{"formula": "La1 O4 Ta1", "sg": "I41/a, #88", "xc": "r2SCAN", "nearest neighbours (Ta–O) [Å]": 1.87, "nearest neighbours (La–O) [Å]": 2.51}
{"formula": "C11H15NO2", "sg": "P21, #4", "xc": "r²SCAN+rVV10", "nearest neighbours (H–O) [Å]": 0.98, "nearest neighbours (C–H) [Å]": 1.08, "nearest neighbours (C–C) [Å]": 1.39, "nearest neighbours (C–N) [Å]": 1.46}
{"formula": "Co1 Sb1 Te1", "sg": "P2/m, #10", "xc": "r2SCAN", "nearest neighbours (Co–Te) [Å]": 2.50, "nearest neighbours (Co–Sb) [Å]": 2.56}
{"formula": "Mn1 O8 P2 Sr1", "sg": "P-3, #147", "xc": "r²SCAN+U", "nearest neighbours (P–O) [Å]": 1.51, "nearest neighbours (Mn–O) [Å]": 1.88, "nearest neighbours (Sr–O) [Å]": 2.78}